Computed values

Cr4GeSe8 [F-43m] (300 K) was studied in r²SCAN, where its 50% quantile of the κL-weighted phonon frequency distribution equals 37 cm-1 and its 90% quantile of the κL-weighted phonon frequency distribution equals 73 cm-1. GeSe [Pmn21] was studied in r2SCAN+rVV10, where its softest optical mode frequency at q = 0 (negative if unstable) equals 62.30 cm-1.